Calculated properties

trigonal Zn₃Cu₈Ca (P3m1)
functional: DFT-r2SCAN
bare Drude plasma energy: 4.87 eV
unscreened plasma energy (minimum over polarisation directions): 4.78 eV
lowest bulk plasmon energy: 10.92 eV
localized surface plasmon resonance quality factor −ε_1/ε_2 at 633 nm: 1.3
solar absorptance of an opaque sample: 23 %
visible light transmission (VLT) through a 10 nm film: 31 %